Simulation summary

DFT (r2SCAN) gives V(Sc)[0] in Heusler ScPd2Ga (Sc-rich regime) a defect formation energy without geometry optimisation of 3.18 eV and a change in total magnetization of 0.0 μ_B.
DFT (r2SCAN) gives a neutral Ti vacancy in TiPdGe [P-62m] (Ti-rich) a defect formation energy without geometry optimisation of 2.72 eV and a change in total magnetization of 0.0 μ_B.
DFT (r2SCAN) predicts that V(O)[0] in monoclinic iridium molybdenum oxide IrMoO6 [P21/c] (Wyckoff position 4e at (0.18, 0.21, 0.47), O-rich limit) has a defect formation energy without geometry optimisation of 3.00 eV and a change in total magnetization of 2.2 μ_B.
DFT (r2SCAN) gives V(O)[0] in tetragonal Sr2CuFeO3S [P4/nmm] (4f position, fractional coordinates 0.75, 0.25, 0.29, O-rich chemical potential) a defect formation energy without geometry optimisation of 4.97 eV and a change in total magnetization of 0.0 μ_B.
DFT (r2SCAN) gives V(Si)[0] in Mn5Si3-type Y5Si3 (Si-rich regime) a defect formation energy without geometry optimisation of 3.33 eV.
DFT (r2SCAN) gives a neutral Zr vacancy in Zr3Ta2C5 [R-3m] (site 3a at 0 0 0, Zr-rich) a defect formation energy without geometry optimisation of 6.82 eV and a change in total magnetization of 0.0 μ_B.
DFT (r2SCAN) predicts that a neutral O vacancy in Sr3Sc(BO3)3 [R-3] (site 18f at 0.03 0.88 0.14, O-rich) has a defect formation energy without geometry optimisation of 6.74 eV and a change in total magnetization of 0.0 μ_B.
DFT (r2SCAN) gives a neutral S vacancy in covellite CuS [P63/mmc] (site 4e at 0 0 0.06, S-rich) a defect formation energy without geometry optimisation of 2.44 eV and a change in total magnetization of 0.0 μ_B.